DFT results

Fe2Co2B in P4/nmm by DFT (r2SCAN) → conventional cell volume 99.00 Å³, number of formula units Z 2
intermetallic Zr₃TaFe₈ in R3m by DFT (r2SCAN) → conventional cell volume (hexagonal axes) 522.4 Å³, number of formula units Z 3
Cu₂ZnSnSe₂S₂ in Cmm2 by WC → conventional cell volume (Z = 2) 344.5 Å³
barium bismuth niobium oxide (Ba₂BiNbO₆) in R3̄ by hybrid DFT (HSE06) → conventional cell volume (hexagonal axes) 469.5 Å³, number of atoms in the cell 30